Compound, Symmetry, System, Functional, Effective mass of electrons [mₑ]
Ag2AsBiS4, Imma, -, r²SCAN, 0.29
C6H5IN2O2, P-1, -, r2SCAN+rVV10, 4.10
Ag2BaS2, I4/mmm, -, r²SCAN, 0.25
Cd2MgTe4Zn, I-4, -, r²SCAN, 0.13
CrDyO4, I4_122, -, r2SCAN+U, 4.10
Tl4Si5O12, C2/c, -, r²SCAN, 1.10
BiLa2NaO6, P2_1/c, -, r²SCAN, 1.10
AlCdN3Si, P2_1, -, GGA-PBEsol, 0.34
Ag5In2F12, C2/m, -, r²SCAN, 4.30
GeN8PbSi4, I-4, -, mBJ, 0.46
Bi2I2SSe, Pm, "isolated sheet, 1L nanosheet", rVV10, 0.25
H6LaNaOs, F-43m, -, r²SCAN, 0.89